orthorhombic palladium disulfide (001)/t-ZrO2 (001) heterojunction by r²SCAN+rVV10 with HSE06 band edges → valence offset (film less substrate) 3.27 eV, conduction offset (film less substrate) -1.52 eV
cubic strontium fluoride (111)/tetragonal platinum(II) sulfide (100) heterojunction by r²SCAN+rVV10 with HSE06 band edges → valence offset (film less substrate) -5.17 eV, conduction offset (film less substrate) 2.33 eV
cubic potassium hexafluorosilicate (110)/orthorhombic perovskite yttrium scandate (001) heterojunction by r²SCAN+rVV10 with HSE06 band edges → valence offset (film less substrate) -5.00 eV, conduction offset (film less substrate) -1.10 eV
emplectite BiCuS2 (001)/tin selenide (010) [Cmcm] heterojunction by r²SCAN+rVV10 with HSE06 band edges → valence offset (film less substrate) -1.08 eV
Fm-3m NiO(100) on R-3m Cs2O(10-14) by r²SCAN+rVV10 with HSE06 band edges → valence offset (film less substrate) -0.392 eV, conduction offset (film less substrate) 1.97 eV
quartz-type aluminum arsenate (01-12)/tetragonal Sr4As2O (001) heterojunction by r²SCAN+rVV10 with HSE06 band edges → valence offset (film less substrate) -4.27 eV, conduction offset (film less substrate) 0.21 eV
F-43m InAs(100) on I-42d CuAlTe2(001), fit 2 by r²SCAN+rVV10 with HSE06 band edges (remark: not checked against measurements) → valence offset (film less substrate) -0.25 eV, conduction offset (film less substrate) -2.07 eV
zircon gadolinium vanadate (110)/orthorhombic zinc silicon nitride (100) heterojunction by r²SCAN+rVV10 with HSE06 band edges (remark: 4f levels left out) → valence offset (film less substrate) -1.49 eV, conduction offset (film less substrate) -1.91 eV